Calculated properties

chalcopyrite lithium indium telluride | r²SCAN+D3 | volume of the conventional unit cell (Z = 4): 521.0 Å³
Ti₃NbC₂N₂ (space group P4mm) | PBEsol | cell volume V: 79.42 Å³ | number of formula units Z: 1
SrCdSn2O6 (space group R3) | PBEsol | cell volume (hexagonal axes): 413.0 Å³ | number of formula units Z: 3 | volume per atom: 13.77 Å³
bismuth orthoborate (space group P6₃22) | r²SCAN | volume of the unit cell (10 atoms): 131.3 Å³ | volume per atom: 13.13 Å³
MgTaVO₂F₈ (space group Cm) | BEEF-vdW | cell volume V: 413.4 Å³ | number of formula units Z: 2
Li₂TaNbO₆ (space group C2/c) | PBE | unit-cell volume: 501.2 Å³ | number of formula units Z: 4 | volume per atom: 12.53 Å³
Ca₃RuO₆ (space group P2₁/c) | r²SCAN | unit cell volume: 252.8 Å³ | number of atoms in the cell: 20 | volume per atom: 12.64 Å³
NbPd₄ (space group I4/m) | r²SCAN+rVV10 | volume of the unit cell (10 atoms): 150.7 Å³ | volume per atom: 15.07 Å³
Ta₂VAl₉ (space group Fmmm) | PBE | cell volume (48 atoms): 750.4 Å³
Li2Te (space group P63/mmc) | r²SCAN | cell volume V (6 atoms): 126.0 Å³
CoBeB (space group Cmcm) | r²SCAN | unit-cell volume (12 atoms): 89.28 Å³
Mo₂Cr₃Fe (space group R3̄m) | PBEsol | unit cell volume (hexagonal axes): 223.1 Å³ | number of formula units Z: 3
Nb₃In (space group P6₃/mmc) | HSE03 | cell volume V: 150.8 Å³ | number of formula units Z: 2
YZr₂Al₆ (space group P6/mmm) | HISS | unit-cell volume (Z = 1): 167.6 Å³ | volume per atom: 18.62 Å³
lutetium(III) chloride (space group P6₃/m) | HSE06+D3 (remark: doubtful: it relaxed to a cell whose proportions differ from the given one's by over 8%) | unit cell volume (8 atoms): 220.1 Å³
rock-salt ytterbium arsenide | MACE-MPA-0 (machine-learned potential) | conventional cell volume: 214.6 Å³ | number of atoms in the cell: 8 | volume per atom: 26.83 Å³
Ba₃Lu₄O₉ (space group R32) | r²SCAN | cell volume V (hexagonal axes): 775.9 Å³ | number of formula units Z: 3 | volume per atom: 16.16 Å³
SbAsTe₃ (space group C2/m) | HSE06+D3 | unit cell volume (Z = 4): 617.7 Å³
MgHg3Se3Te (space group P3m1) | PBEsol | unit-cell volume: 236.6 Å³ | number of atoms in the cell: 8
CdHg₂ZnTe₃S (space group Cm) | rev-vdW-DF2 | unit-cell volume: 515.2 Å³ | number of formula units Z: 2
NaTl₂YF₆ (space group Fm3̄m) | r²SCAN | cell volume (40 atoms): 682.8 Å³ | volume per atom: 17.07 Å³
LaRuGe₂Si (space group I4mm) | r²SCAN | cell volume (10 atoms): 193.4 Å³
scandium niobate (space group I4̄m2) | r²SCAN | volume of the unit cell (12 atoms): 158.5 Å³ | volume per atom: 13.21 Å³
Ca₄AsTe₂Cl (space group I4/mmm) | vdW-DF | unit-cell volume: 505.2 Å³ | number of atoms in the cell: 16